| Crystal | Space group | Functional | Remark | Bulk modulus B_0 [GPa] |
|---|---|---|---|---|
| hexagonal PuGe2 | P6/mmm | MACE-MPA-0 (machine-learned potential) | not the ground state | 86 |